Within PET-MAD-S 1.6 (machine-learned potential), rhombohedral Sc2BiSe (space group R3m) is found to have a lowest ω_opt(Γ) (< 0 if imaginary) of 99.88 1/cm. Within r2SCAN+U, rhombohedral Sr2La2CoW2O12 (space group R-3m) is found to have a ΔE_hull of 37 meV per atom and a theoretical density of 7.37 g cm⁻³. A dilute B atom occupying a Si lattice site in monoclinic NiPd3Si4 (space group P21/m) was studied in r2SCAN, where its solution enthalpy at the solid solubility limit equals 1.47 eV and its volume change ΔV equals -5.9 Å³ per solute atom. Within r2SCAN, monoclinic Na3SbO4 (space group P2/c) is found to have a lattice vibrational free energy at 50 K of 60 meV per atom, a lattice vibrational free energy at 100 K of 59 meV per atom, a lattice vibrational free energy at 200 K of 50 meV per atom, a lattice vibrational free energy at 298 K of 32 meV per atom, a lattice vibrational free energy at 600 K of -57 meV per atom and a lattice vibrational free energy at 1000 K of -233 meV per atom. tetragonal Fe5BGe2 (space group I4/mcm) was studied in PBEsol, where its average volume per atom equals 10.9 A^3/atom. Mg3P2O8(011) [P21/c] on top of molybdenum diselenide (0001) [P63/mmc] was studied in r2SCAN+rVV10 with HSE06 band edges, where its hole barrier from Mg3P2O8 into MoSe2 equals -3.65 eV and its electron barrier from MoSe2 into Mg3P2O8 equals 2.19 eV. trigonal CoPdTeO6 (space group P-31c) was studied in r2SCAN+U, where its average self-force constant of Co equals 119 N/m, its average self-force constant of Pd equals 660 N/m, its average self-force constant of Te equals 672 N/m and its average self-force constant of O equals 244 N/m. C16H24Mn3N22O10 (space group P-1) was studied in r2SCAN+rVV10, where its magnetic moment per atom equals 0.00 μB per atom. A neutral vacant Mo site in cubic Ti7MoN8 (space group Fm-3m) (Mo-rich) was studied in r2SCAN (remark: Another defect let the crystal relax to a form that is 3 meV per atom lower, so the crystal may be unstable, though in a metal so small a gain may come from the sampling of k-points), where its defect formation energy equals -0.22 eV. Within HSE06, an Os atom occupying a Ti site in TiO glass (atomic ratio Ti:O = 33.3:66.7) (mean over sites) (remark: this method failed its lab check; a learned potential made the glass) is found to have an effective U for charge state +1 of 0.86 eV, an effective U for charge state 0 of 0.60 eV and an effective U for charge state -1 of 0.25 eV. tetragonal La2MgNi4As3 (space group P-4m2) was studied in r2SCAN, where its ρλ figure of merit along the worst transport axis equals 25.6 ×10⁻¹⁶ Ω m². rhombohedral K2SrNb6F18 (space group R-3) was studied in r2SCAN shifted to the HSE06 gap, where its refractive index in the long-wavelength limit equals 2.19, its clamped-ion dielectric permittivity ε(∞) equals 4.79, its refractive index n (λ = 589 nm) equals 3.36, its long-wavelength birefringence equals 0.015, its birefringence value (Δn) at λ = 589 nm equals 0.250 and its E_onset (direct absorption, α = 1/μm) equals 2.23 eV. Within r2SCAN, TiNi3-type ThPd3 is found to have a free-carrier plasma frequency of 3.03 eV, an rms Fermi velocity ⟨v_F²⟩^(1/2) of 5.40 ×10⁵ m/s, a ρ0λ product of 33.9 ×10⁻¹⁶ Ω m², a min. plasma freq. of 2.96 eV, a largest principal plasma frequency of 3.07 eV and a ρλ product along the best axis of 33.7 ×10⁻¹⁶ Ω m². tetragonal LaMg2In2 (space group P4/nmm) was studied in r2SCAN, where its average volume per atom equals 26.4 A^3/atom. Within r2SCAN, orthorhombic RhCu5 (space group Cmmm) is found to have a real dielectric function ε1(633 nm) of -12 and an Im(ε) at 633 nm of 22. Within HSE06, monoclinic Ca4Si2Se7S (space group Pm) (remark: doubtful: it includes the strain energy of another functional's geometry) is found to have a ΔH_mix relative to Ca2SiS4 (Ama2) and Ca2SiSe4 (Ama2) of -6.514 meV per atom. Within r2SCAN+rVV10, La3AgSb2Te2 (space group I212121) is found to have a bulk elastic modulus of 55 GPa. Within r2SCAN+U, monoclinic MgFe3O4 (space group P2/m) is found to have a shear modulus of elasticity of 65 GPa and an elastic modulus (E) of 172 GPa. Zr4Ni4LiAg (space group P4/mnc) was studied in PBEsol, where its ΔEf equals -0.34 eV/atom. orthorhombic FeGaAl (space group Pmmm) was studied in HSE06, where its calculated energy gap equals 0.00 eV. Within r2SCAN, hexagonal La4Pt3Te (space group P63/mmc) is found to have a bulk elastic modulus of 71 GPa. H-type La2Si2O7 (space group P-1) was studied in r2SCAN, where its frequency of the highest phonon mode equals 1054 1/cm, its ωLO,max at Γ equals 1054 1/cm, its average phonon frequency ⟨ω⟩ equals 430 1/cm, its θD (from mean phonon frequency) equals 824 K, its largest gap in the vibrational density of states (VDOS) equals 131 1/cm and its ZPE equals 79.9 meV per atom. Within r2SCAN, orthorhombic LiAc4AgO8 (space group Cmmm) is found to have an Ag 4d PDOS per atom integrated over occupied states of 9.1, a centre of gravity of the occupied Ag 4d states with respect to the top of the valence band of -4.79 eV, an Ac 6d PDOS per atom integrated over occupied states of 1.1, a centre of gravity of the occupied Ac 6d states with respect to the top of the valence band of -1.82 eV, an Ac 5f PDOS per atom integrated over occupied states of 0.4 and a centre of gravity of the occupied Ac 5f states with respect to the top of the valence band of -1.27 eV. Within r2SCAN, tetragonal Ba2Pd3AuIn4 (space group P-4m2) is found to have an average partial charge on barium by Bader partitioning of 1.30 e, an average partial charge on palladium by Bader partitioning of -0.91 e, an average partial charge on gold by Bader partitioning of -0.94 e and an average partial charge on indium by Bader partitioning of 0.27 e.